Computed values

monoclinic BiIn3Te (P2_1/m, no. 11); r2SCAN+rVV10; α_s (opaque sample): 41 %; VLT (10 nm film): 15 %; spectral width of the indefinite-permittivity range: 0.00 eV; interband ε_2 averaged over 800–2500 nm: 30